Simulation summary

r2SCAN+rVV10 run on C9H9Br3 in P-1, No. 2 finished: electron density of states mass = 0.99 m_e, effective density of conduction states at 300 K = 2.5e+19 per cm³, distance to the next conduction band = 0.03 eV, hole mass = 5.8 m_e, hole density of states mass = 8.4 m_e, effective density of valence states at 300 K = 6.1e+20 per cm³